Task: estimate the r2SCAN meta-GGA result for zinc beryllium oxide (ZnBe$_3$O$_4$) (I$\bar{4}$2m).
Answer: gravimetric heat capacity at constant volume (298 K) 0.757 J/g·K

Task: estimate the r2SCAN meta-GGA result for cubic Rb2GeF6 (Fm-3m).
Answer: gravimetric heat capacity at constant volume (298 K) 0.530 J/g·K

Q: What does r2SCAN meta-GGA give for NaEr(SO4)2 (P21/m)?
A: The gravimetric heat capacity at constant volume (298 K) is 0.516 J/g·K.

Task: estimate the r2SCAN meta-GGA result for strontium zinc oxide (SrZnO$_2$) (Pnma).
Answer: gravimetric heat capacity at constant volume (298 K) 0.458 J/g·K

Task: estimate the r2SCAN meta-GGA result for NdHo3S6 (P21/m).
Answer: gravimetric heat capacity at constant volume (298 K) 0.278 J/g·K

Q: What does r2SCAN+rVV10 give for Ag2SnSiTe4 (Fmm2)?
A: The gravimetric heat capacity at constant volume (298 K) is 0.219 J/g·K.

Task: estimate the r2SCAN+rVV10 result for potassium tin chloride (KSn$_2$Cl$_5$) (I4/mcm).
Answer: gravimetric heat capacity at constant volume (298 K) 0.425 J/g·K

Q: What does r2SCAN+rVV10 give for silver scandium telluride (AgScTe$_2$) (P$\bar{4}$2$_1$m)?
A: The gravimetric heat capacity at constant volume (298 K) is 0.237 J/g·K.

Task: estimate the r2SCAN meta-GGA result for lead titanium oxide (PbTi$_2$O$_5$) (Pmmn).
Answer: gravimetric heat capacity at constant volume (298 K) 0.400 J/g·K

Q: What does r2SCAN+rVV10 give for AlSb (P42/mnm)?
A: The gravimetric heat capacity at constant volume (298 K) is 0.306 J/g·K.

Task: estimate the r2SCAN+rVV10 result for ordered ZnSnSb$_{0.5}$P$_{1.5}$ (C2).
Answer: gravimetric heat capacity at constant volume (298 K) 0.313 J/g·K

Task: estimate the r2SCAN meta-GGA result for CaAgTeF (P4/nmm).
Answer: gravimetric heat capacity at constant volume (298 K) 0.322 J/g·K

Q: What does r2SCAN meta-GGA give for α-Hf2O(PO4)2 (C2/m)?
A: The gravimetric heat capacity at constant volume (298 K) is 0.380 J/g·K.

Task: estimate the r2SCAN meta-GGA result for Rb2LiAsO4 (Cmc21).
Answer: gravimetric heat capacity at constant volume (298 K) 0.495 J/g·K

Q: What does r2SCAN meta-GGA give for Ge2SiO6 (C2/c)?
A: The gravimetric heat capacity at constant volume (298 K) is 0.549 J/g·K.

Q: What does r2SCAN+rVV10 give for rocksalt BaS (Fm$\bar{3}$m)?
A: The gravimetric heat capacity at constant volume (298 K) is 0.283 J/g·K.

Task: estimate the r2SCAN meta-GGA result for hexagonal CsSmO2 (#194).
Answer: gravimetric heat capacity at constant volume (298 K) 0.283 J/g·K

Q: What does r2SCAN meta-GGA give for Bi5CuS8 (C2)?
A: The gravimetric heat capacity at constant volume (298 K) is 0.242 J/g·K.

Q: What does r2SCAN meta-GGA give for KBrF$_4$ (I4/mcm)?
A: The gravimetric heat capacity at constant volume (298 K) is 0.681 J/g·K.

Task: estimate the r2SCAN meta-GGA result for rubidium thallium oxide (RbTlO$_2$) (R$\bar{3}$m).
Answer: gravimetric heat capacity at constant volume (298 K) 0.278 J/g·K

Q: What does r2SCAN meta-GGA give for Ca$_3$Ga$_2$Sn$_2$SiO$_{12}$ (I4$_1$/acd)?
A: The gravimetric heat capacity at constant volume (298 K) is 0.513 J/g·K.

Task: estimate the r2SCAN+rVV10 result for barium strontium arsenide (BaSr$_2$As$_4$) (Fdd2).
Answer: gravimetric heat capacity at constant volume (298 K) 0.276 J/g·K

Q: What does r2SCAN meta-GGA give for MgSbF$_5$ (P2$_1$/c)?
A: The gravimetric heat capacity at constant volume (298 K) is 0.618 J/g·K.

Task: estimate the r2SCAN meta-GGA result for Ca$_2$CuO$_2$Cl$_2$ (I4/mmm).
Answer: gravimetric heat capacity at constant volume (298 K) 0.624 J/g·K